Simulation summary

Q: What does r²SCAN give for ordered AlP0.2Sb0.8 (R3m)?
A: The lowest optical phonon frequency at Γ (imaginary shown as negative) is 41.40 cm^-1.

Task: estimate the HSE06 result for the S 2p3/2 core level of 2H-NbS2.
Answer: binding energy relative to the valence band maximum 160.49 eV

Q: What does r²SCAN give for VPO5 (P4/nmm) (initial symmetry P4/n)?
A: The VRH shear modulus G is 45.11 GPa, the isotropic Young's modulus in the Voigt–Reuss–Hill (VRH) scheme is 111.1 GPa, the elastic stiffness c11 is 300.8 GPa, the elastic stiffness c12 is 92.10 GPa and the elastic stiffness c13 is 25.92 GPa.

Q: What does r²SCAN give for ordered BaIn1.5Ga2.5 (P-4m2)?
A: The Fermi-level DOS projected onto Ba 5d orbitals (per eV per Ba atom) is 0.21, the Fermi-level DOS projected onto In 5s orbitals (per eV per In atom) is 0.032, the Fermi-level DOS projected onto In 5p orbitals (per eV per In atom) is 0.27, the Fermi-level DOS projected onto Ga 4s orbitals (per eV per Ga atom) is 0.060 and the Fermi-level DOS projected onto Ga 4p orbitals (per eV per Ga atom) is 0.25.

Q: What does PET-OMat-S (machine-learned potential) give for Ir2NiAg2 (R-3m)?
A: The lowest optical phonon frequency at Γ (imaginary shown as negative) is 47.28 cm^-1.

Task: estimate the r²SCAN result for Mg2Cu3Al (P63/mmc).
Answer: rigidity modulus 61.2 GPa, Young's modulus of elasticity 152 GPa, Poisson's ratio σ 0.24, theoretical density 5.05 g cm⁻³, bulk modulus (K) 98.9 GPa and universal anisotropic index 0.07

Q: What does r²SCAN give for Y2Ir2In3 (C2/m)?
A: The intensity reflection coefficient at 450 nm is 46 %, the intensity reflection coefficient at 550 nm is 44 %, the intensity reflection coefficient at 633 nm is 46 % and the intensity reflection coefficient at 650 nm is 47 %.

Q: What does r²SCAN give for Sr2Au3 (Immm)?
A: The DOS at EF with SOC is 0.43 per eV per atom.